Q: What does GGA-PBEsol give for MgZn2 (C2/c) (+1.5% biaxial strain parallel to (001), zero out-of-plane strain) (remark: doubtful)?
A: The avg. in-plane stress (+ = tension) is 2.037 GPa.